formula, symmetry, method, result
Ag6CdTe4, "I-42m, tetragonal", r2SCAN+rVV10, energy above hull 44 meV/atom; cohesive energy 2.88 eV/atom; states at Fermi level 0.007 per eV per atom; unenhanced Sommerfeld coefficient 0.18 mJ/(mol K²); density 7.92 g/cm³; formation energy with spin-orbit coupling -0.111 eV/atom
Sc3CuN, "Imma, orthorhombic", DFT (r2SCAN), energy above hull 1 meV/atom; cohesive energy 5.15 eV/atom; states at Fermi level 0.70 per eV per atom; unenhanced Sommerfeld coefficient 8.25 mJ/(mol K²); density 4.34 g/cm³
Sr2CaSi2, Immm, DFT (r2SCAN), energy above hull 94 meV/atom; cohesive energy 3.46 eV/atom; states at Fermi level 0.13 per eV per atom; unenhanced Sommerfeld coefficient 1.50 mJ/(mol K²); density 3.07 g/cm³
AuGaSn, Cmc21, DFT (r2SCAN), energy above hull 71 meV/atom; cohesive energy 3.27 eV/atom; states at Fermi level 0.29 per eV per atom; unenhanced Sommerfeld coefficient 2.07 mJ/(mol K²); density 10.04 g/cm³; formation energy with spin-orbit coupling -0.108 eV/atom
Ba2SrPt, "Pnna, orthorhombic", DFT (r2SCAN), energy above hull 0.0 meV/atom; cohesive energy 3.47 eV/atom; states at Fermi level 0.42 per eV per atom; unenhanced Sommerfeld coefficient 3.96 mJ/(mol K²); density 4.77 g/cm³; formation energy with spin-orbit coupling -0.548 eV/atom
VCr3Rh4, I4/mmm, DFT (r2SCAN), energy above hull 38 meV/atom; cohesive energy 4.82 eV/atom; states at Fermi level 0.84 per eV per atom; unenhanced Sommerfeld coefficient 15.76 mJ/(mol K²); density 9.44 g/cm³
ZnBeO2, Pna21, "r2SCAN, harmonic, at constant volume", harmonic heat capacity at 298 K by r2SCAN 65.6 J/(mol K)
Mg2Cu3Au4, C2/m, DFT (r2SCAN), energy above hull 39 meV/atom; cohesive energy 3.48 eV/atom; states at Fermi level 0.25 per eV per atom; unenhanced Sommerfeld coefficient 5.22 mJ/(mol K²); density 12.33 g/cm³; formation energy with spin-orbit coupling -0.293 eV/atom
Ca(OTf)2 (CaC2S2O6F6), "R-3, rhombohedral", r2SCAN+rVV10, vibrational entropy (50 K) 75 J/(mol K); vibrational entropy (100 K) 153 J/(mol K); vibrational entropy (200 K) 275 J/(mol K); vibrational entropy (298 K) 372 J/(mol K); vibrational entropy (600 K) 593 J/(mol K); vibrational entropy (1000 K) 785 J/(mol K)
Cu3MgFe2O8, "R-3m, rhombohedral", DFT (r2SCAN), energy above hull 4 meV/atom; cohesive energy 4.62 eV/atom; states at Fermi level 0.30 per eV per atom; unenhanced Sommerfeld coefficient 9.9 mJ/(mol K²); density 5.35 g/cm³
RhIrSn4, "P4/mmm, tetragonal", DFT (r2SCAN), energy above hull 3 meV/atom; cohesive energy 4.62 eV/atom; states at Fermi level 0.33 per eV per atom; unenhanced Sommerfeld coefficient 4.62 mJ/(mol K²); density 9.96 g/cm³; formation energy with spin-orbit coupling -0.339 eV/atom
RbB3N2H12, "P2_1/c, monoclinic", DFT (r2SCAN), vibrational entropy (50 K) 27 J/(mol K); vibrational entropy (100 K) 67 J/(mol K); vibrational entropy (200 K) 133 J/(mol K); vibrational entropy (298 K) 189 J/(mol K); vibrational entropy (600 K) 337 J/(mol K); vibrational entropy (1000 K) 491 J/(mol K)